Computed values

r2SCAN meta-GGA predicts that tin iridium telluride (SnIrTe) [P2_1/c] has a ΔE_f of -0.40 eV/atom.
r²SCAN+rVV10 gives LaPt2(110) on top of SrTa2O6(100) a closest atomic contact across the interface of 2.36 angstrom and an interface dipole potential of -0.67 eV.
r²SCAN+SOC predicts that the (100) face of yttrium scandium arsenide (Y4ScAs5) [I4/m] (d_slab = 9.0 Å) (remark: doubtful: it includes the strain energy of another functional's geometry) has a surface energy per unit area of 1.02 J/m².
r2SCAN meta-GGA gives the Ca 2p core level of BaCa2MgSi2O8 [P-3] (reference: calcium, in space group 225) a binding energy below the valence band edge of 344.46 eV, a core-level shift (CLS) of -1.74 eV, a core-level shift in the initial-state approximation of -4.55 eV and a screening correction to the initial-state core-level shift of 2.81 eV.
r2SCAN meta-GGA gives Ag3Ga2Al4 [P-1] a first-neighbor distance r(Ag–Ga) of 2.78 angstrom, a first-neighbor distance r(Ag–Al) of 2.79 angstrom and a first-neighbor distance r(Ga–Al) of 2.79 angstrom.
PBEsol+DMFT gives MgCo4Ga3 [R-3m] a calculated band-gap energy of 0.00 eV.
r2SCAN meta-GGA predicts that LiIn(CO3)2 [R-3] has a first-neighbor distance r(C–O) of 1.28 angstrom, a first-neighbor distance r(Li–O) of 2.15 angstrom and a first-neighbor distance r(In–O) of 2.17 angstrom.
r²SCAN+SOC predicts that mobile electrons in zinc-blende beryllium selenide [F-43m] has a Seebeck coefficient (1e+18 cm⁻³ doping, 300 K) of -468 μV/K, a Seebeck coefficient (1e+19 cm⁻³ doping, 300 K) of -273 μV/K, a Seebeck coefficient (1e+20 cm⁻³ doping, 300 K) of -105 μV/K and a Seebeck coefficient (1e+21 cm⁻³ doping, 300 K) of -26 μV/K.
r²SCAN+rVV10 gives amorphous silicon barium boron oxide (Si0.63Ba0.2B0.17O1.715) (remark: a learned potential made the glass) a longitudinal acoustic (LA) sound velocity v_LA of 4.45 km/s and a v_T of 2.50 km/s.
r²SCAN+rVV10 gives calcium tin selenide (CaSn2Se3) [P-3m1] an electron density-of-states effective mass of 0.20 m_0, an effective density of states in the conduction band at 300 K of 2.3e+18 cm^-3, an energy offset of the second conduction band from the first of 0.99 eV, a hole eff. mass of 0.19 m_0, a density of states effective mass of holes of 0.18 m_0 and an effective density of states for holes at T = 300 K of 1.9e+18 cm^-3.
revTPSS gives ordered Sc0.5In0.5N [R-3m] an electron effective mass m* of 0.67 m_0.
r2SCAN meta-GGA gives Sn3(AsO4)F3 [R3] a basal-plane hole effective mass of 4.4 m_0 and a hole effective mass along c of 3.8 m_0.
r2SCAN meta-GGA predicts that IrSbP [P2_1/c] (600 K) has an a-axis phonon thermal conductivity κ_ph of 15 W m-1 K-1, a lattice thermal conductivity along the b axis of 16 W m-1 K-1 and a c-axis lattice thermal conductivity of 17 W m-1 K-1.
r²SCAN+rVV10 predicts that Mg8Hg3Al2Se12S2 [P-4m2] has a ρ of 4.43 g/cm3, an energy above the convex hull of competing phases of 100 meV per atom and a cohesive energy per atom of 3.38 eV/atom.
r²SCAN+rVV10 gives orthorhombic silicon diarsenide (300 K) a phonon frequency below which 50% of the heat is carried of 64 cm^-1 and a phonon frequency below which 90% of the heat is carried of 126 cm^-1.
r2SCAN meta-GGA gives a film of YSi on AlGaN2(000-1) an interfacial energy of 0.49 J/m².